At the SevenNet-l3i5 (machine-learned potential) level, Ni2In-type CaH2 (space group P6_3/mmc, No. 194) (input structure: Cmcm, No. 63) shows a total energy with respect to the P63/mmc structure of 0.00 meV/atom.
At the BEEF-vdW level, Co2Sn3 (space group R-3c) (remark: doubtful: it includes the strain energy of another functional's geometry) shows a total energy with respect to the P63/mmc structure of 18.09 meV/atom.